Simulation summary

[DFT (PBEsol)] LaLu2Zn in P4mm, #99: elastic constant C13 = 39.36 GPa, elastic constant C33 = 67.27 GPa, elastic constant C44 = 38.93 GPa, ħω_p (directional average) = 3.361 eV, ab-plane unscreened plasma frequency = 3.722 eV, free-carrier plasma energy in the c direction = 2.488 eV
[BLYP] In2O6BrCl in R3m: elastic constant C13 = 6.95 GPa, elastic constant C33 = 9.56 GPa, elastic constant C44 = 4.06 GPa, ν_VRH = 0.307, vL (polycrystal) = 2.293 km s⁻¹, transverse wave speed cT in a polycrystalline solid = 1.210 km s⁻¹